## tetragonal MgBe(BH4)4 (space group P-4)
r²SCAN results
unit cell volume: 158.4 Å³
number of formula units Z: 1

## Ni4BC (space group I422)
r²SCAN results
unit cell volume: 101.8 Å³
number of atoms in the cell: 12

## Mg7Mn (space group Fm-3m)
MACE-MPA-0 (machine-learned potential) results
remark: not the ground state
unit cell volume (32 atoms): 686.8 Å³

## orthorhombic ZrTi3O8 (space group Cmmm)
r2SCAN+rVV10 results
unit-cell volume (24 atoms): 262.4 Å³

## tetragonal SrZn2Bi2 (space group I4/mmm)
GGA-PBEsol results
cell volume: 264.9 Å³
number of formula units Z: 2

## rhombohedral Hf6Nb6SnSi3 (space group R-3)
MACE-MPA-0 (machine-learned potential) results
cell volume V (hexagonal axes): 876.7 Å³
number of formula units Z: 3

## orthorhombic CaAuLi (space group Imm2)
PET-OMAD-S (machine-learned potential) results
unit cell volume (Z = 4): 254.3 Å³

## Ti2RhAl3 (space group P3m1)
r²SCAN results
cell volume V: 95.08 Å³
number of atoms in the cell: 6